{"compound": "trigonal SSb2Sn2Te4", "space_group": "No. 164", "method": "r2SCAN+rVV10", "remark": "has imaginary modes", "minimum phonon frequency (negative if imaginary) [cm⁻¹]": -29}
{"compound": "TiTaWRh", "space_group": "F-43m", "method": "DFT-r2SCAN", "position of the reflectivity dip [nm]": 700, "reflectivity at the dip [%]": 56}